According to DFT (r2SCAN), Sc$_{5}$AsSe$_{4}$ (space group I4/m) has a logarithmic average phonon frequency ω$_{log}$ in r2SCAN of 17.4 meV, a London magnetic penetration depth of the defect-free crystal from r2SCAN of 50 nm, a r2SCAN superconducting coherence length in the clean limit of 284 nm, a superconducting gap variation over the Fermi surface (r2SCAN) of 55 % and a r2SCAN product λ⟨ω²⟩ of EPC constant and mean square phonon frequency of 196 meV².